Q: What does r²SCAN+U give for VO(SO4) (space group P-1)?
A: The calculated minimum direct band gap is 1.11 eV.

Task: estimate the HSE result for CoPaO4 (space group P4/nbm).
Answer: calculated minimum direct band gap 2.86 eV and calculated SOC-corrected band gap 2.82 eV

Q: What does HSE give for AlInO6W (space group P-31c, no. 163)?
A: The calculated minimum direct band gap is 4.31 eV, the calculated SOC-corrected band gap is 4.04 eV and the calculated smallest direct gap including spin–orbit coupling (SOC) is 4.29 eV.

Q: What does r²SCAN give for LiAsP2S6 (space group R3)?
A: The calculated minimum direct band gap is 2.43 eV.